With r2SCAN + SOC, we obtain for AgY$_{3}$O$_{6}$ (space group P$\bar{1}$) (remark: The undoped crystal's own electrons and holes change the coefficient by 10 μV/K or more up to 10¹⁸ per cm³ at 900 K, and the second set's often at heavier doping and lower temperature too. Those values hang on the gap, and on giving electrons and holes the same relaxation time. r2SCAN usually makes a gap too narrow. HSE06 gives these bands a gap of 2.47 eV) a undoped Seebeck coefficient (900 K) of -16 μV/K. With r2SCAN+rVV10 shifted to the HSE06 gap, we obtain for InScCsCl$_{6}$ (space group P312) a refractive index at long wavelengths of 1.89, an electronic permittivity of 3.56, a refractive index at 589 nm of 2.40, a birefringence at long wavelengths of 0.242, a birefringence at 589 nm of 0.958 and an onset of direct absorption at 1 per μm of 1.09 eV. Calculations on glassy Ta$_{0.52}$Ba$_{0.19}$Ti$_{0.17}$W$_{0.12}$O$_{2.19}$ with r2SCAN+rVV10 (remark: a learned potential made the glass) yield a Cahill-Pohl minimum thermal conductivity at 300 K of 0.68 W/(m K), a Cahill-Pohl minimum thermal conductivity at high temperature of 0.72 W/(m K), a longitudinal speed of sound of 3.79 km/s and a transverse speed of sound of 2.05 km/s. Calculations on IrHf$_{6}$Te$_{2}$ (space group P$\bar{6}$2m) with r2SCAN yield a permittivity at 633 nm (ε1) of -1.2 and a permittivity at 633 nm (ε2) of 22. Calculations on the InAlP (In fraction 0.25)/GaP interface grown on GaP(001) with HSE06 + SOC yield an electron barrier from the first layer into the second of 0.490 eV, a hole barrier from the first layer into the second of -0.289 eV, a computed first layer's gap of 2.017 eV and a computed second layer's gap of 2.218 eV. Calculations on Ru$_{3}$MnHf$_{2}$ (space group R$\bar{3}$m) with r2SCAN yield a net magnetic moment of 0.33 μB per atom. Calculations on Hg$_{3}$TlCl$_{7}$ (space group C2/m) with r2SCAN+rVV10 yield a band centre from the valence band top (filled shells, Cl 3p) of -2.07 eV. Calculations on CuUP$_{2}$ (space group I4/mmm) with r2SCAN yield a states at Fermi level with spin-orbit coupling of 0.69 per eV per atom. Calculations on NbHgI$_{6}$ (space group C2/m) with r2SCAN+rVV10 yield an energy above hull of 43 meV/atom, a cohesive energy of 2.47 eV/atom, a density of 5.72 g/cm³ and a formation energy with spin-orbit coupling of -0.430 eV/atom. With r2SCAN, we obtain for NaBrF$_{4}$ (sodium tetrafluorobromate) (space group I4/mcm) an electron density of states mass of 1.1 m_e, an effective density of conduction states at 300 K of 3e+19 per cm³, a distance to the next conduction band of 0.22 eV, a hole mass of 20 m_e, a hole density of states mass of 23 m_e and an effective density of valence states at 300 K of 2.7e+21 per cm³. Calculations on glassy Ta$_{0.87}$Zr$_{0.13}$O$_{2.435}$ with r2SCAN+rVV10 (remark: a learned potential made the glass) yield a density of 7.26 g/cm³. Calculations on L21 SnCo$_{2}$V with LDA yield a density of states within about 0.2 eV of the Fermi level of 1.541 states/eV per atom, a mean Fermi velocity of 1.450 10⁵ m/s, a spin polarisation near the Fermi level of -0.16 % and a largest spin moment on one atom of 0.766 μB. Calculations on NiLaO$_{2}$ (space group P4/mmm) ((100) in-plane biaxial strain of -1%) with PBEsol yield a lowest optical phonon at the zone centre (negative if imaginary) of 111.2 cm⁻¹. Calculations on PdSc$_{2}$ (space group Fd$\bar{3}$m) with r2SCAN yield a field gradient Vzz (Pd) of 0.53 ×10²¹ V/m², a field gradient's asymmetry (Pd) of 0.00, a quadrupole coupling size (Pd) of 8.43 MHz and a highest NQR line (Pd) of 2.53 MHz. Calculations on RbNaB$_{2}$H$_{8}$ (space group P3m1) with r2SCAN yield an electron density of states mass of 0.80 m_e, an effective density of conduction states at 300 K of 1.8e+19 per cm³, a distance to the next conduction band of 1.02 eV, a hole mass of 13 m_e, a hole density of states mass of 27 m_e and an effective density of valence states at 300 K of 3.4e+21 per cm³. With r2SCAN+U, we obtain for SnMn$_{3}$O$_{8}$ (space group P6$_{3}$mc) (calculated at 300 K) a lattice thermal conductivity of 28 W/(m K), an isotopically pure lattice thermal conductivity of 29 W/(m K), a lattice thermal conductivity in 100 nm grains of 11 W/(m K), a lattice thermal diffusivity of 11 mm²/s, an isochoric heat capacity of 2.64 MJ/(m³ K) and a heat capacity weighted anharmonic linewidth percent of frequency of 0.53. Calculations on Sr$_{4}$SeS$_{5}$ (space group Cm) with LDA yield a computed smallest direct gap of 1.748 eV. Calculations on La5AuS4 (space group C2/m) with r2SCAN+rVV10 yield an elastic constant (C44) of 29.7 GPa, an elastic constant (C55) of 39.8 GPa, an elastic constant (C66) of 51.3 GPa, an elastic constant (C15) of -8.3 GPa, an elastic constant (C25) of -14.8 GPa and an elastic constant (C35) of 20.3 GPa. With PBEsol, we obtain for In$_{2}$Bi$_{2}$S$_{5}$O (space group P1) (ε$_{biax}$ = -2.25% in the (010) plane, all other strains zero) a computed smallest direct gap of 1.687 eV. Calculations on Mg (0001) on top of VRh$_{3}$ (111) with r2SCAN+rVV10 yield a work of separation of 3.22 J/m², a shortest distance across of 2.53 Å and a contact potential of -1.33 eV. Calculations on Cu$_{17}$Ca$_{2}$ (space group R$\bar{3}$m) with r2SCAN yield an absorption of a small sphere in water (400 to 700 nm) of 23 μm²/μm³ and an absorption of a small sphere in water (700 to 1350 nm) of 2.2 μm²/μm³. Calculations on MgLiRbO$_{2}$ (space group C2/m) with HSE06 yield a computed band gap of 4.96 eV. With PET-MAD-S 1.6 (machine-learned potential), we obtain for a neutral titanium monovacancy (V$_\text{Ti}$) in NbTiC$_{2}$ (space group P4/mmm) (vs. pure elements, 32 atoms/cell) a formation energy of 6.65 eV. With r2SCAN+rVV10, we obtain for Ba6BiSe4 (space group Cmcm) a states at the Fermi level of 0.12 per eV per atom. Calculations on Cu3Au-type Pt$_{3}$V (+2% axial strain along [111] at fixed cross-section) with r2SCAN+SOC (remark: doubtful) yield a net magnetic moment of 0.34 μB per atom. Experiment gives unstrained Pt3V (Cu3Au type, Pm-3m) a saturation moment per atom of 0.0253 μB (atomically ordered). With rVV10, we obtain for WNb$_{4}$Se$_{10}$ (space group R3m) ((0001) in-plane biaxial strain of +1.5%) a volume of 22.9 Å³ per atom. Calculations on Sn$_{2}$RuNiNb$_{2}$ (space group I$\bar{4}$2d) with r2SCAN yield a quadrupole coupling size (Ni) of 2.42 MHz, a highest NQR line (Ni) of 1.21 MHz, a field gradient Vzz (Ru) of 1.46 ×10²¹ V/m², a field gradient's asymmetry (Ru) of 0.00, a quadrupole coupling size (Ru) of 16.2 MHz and a highest NQR line (Ru) of 4.87 MHz. With r2SCAN+rVV10, we obtain for VNb$_{2}$Se$_{2}$S$_{4}$ (space group P3m1) a states at the Fermi level per eV per atom of its element (Nb 4d) of 1.03, a states at the Fermi level per eV per atom of its element (V 3d) of 0.064, a states at the Fermi level per eV per atom of its element (Se 4p) of 0.021 and a states at the Fermi level per eV per atom of its element (S 3p) of 0.13. With r2SCAN, we obtain for SrS$_{2}$O$_{7}$ (strontium disulfate) (space group P$\bar{1}$) (remark: without LO-TO splitting) a highest zone-center phonon frequency of 1343 cm⁻¹. With r2SCAN, we obtain for Sc8Ru2Sn (space group Imm2) a field gradient Vzz (Ru) of 6.97 ×10²¹ V/m², a field gradient's asymmetry (Ru) of 0.82, a quadrupole coupling size (Ru) of 77.5 MHz, a highest NQR line (Ru) of 21.1 MHz, a field gradient Vzz (Sn) of -3.55 ×10²¹ V/m² and a field gradient's asymmetry (Sn) of 0.57. With r2SCAN, we obtain for the (01$\bar{1}$5) face of NaNbO$_{3}$ (sodium niobate) (space group R$\bar{3}$c) a surface ionization energy of 6.77 eV. Calculations on VMnCuO$_{4}$ (space group Cmcm) with r2SCAN+U yield a rms displacement at 298 K (Cu, a) of 0.249 Å, a rms displacement at 298 K (Cu, b) of 0.165 Å, a rms displacement at 298 K (Cu, c) of 0.092 Å, a rms displacement at 298 K (Mn, a) of 0.088 Å, a rms displacement at 298 K (Mn, b) of 0.089 Å and a rms displacement at 298 K (Mn, c) of 0.080 Å.